Crystal & Space group & Method & Result \\
\hline
CdZn2SSe2 & I-4m2 & Stillinger-Weber (force field) & cell volume V (12 atoms) 280.8 Å³; volume per atom 23.40 Å³ \\
monoclinic In2O4Pb & C2/m, no. 12 & PBEsol & volume of the unit cell (14 atoms) 223.8 Å³ \\
rhombohedral Br3O9P5 & R3m, no. 160 & r²SCAN+D4 & cell volume (hexagonal axes) 1056 Å³; number of atoms in the cell 51 \\
WAuNi2 & I-4m2 & HSE06 & unit cell volume (Z = 2) 105.7 Å³ \\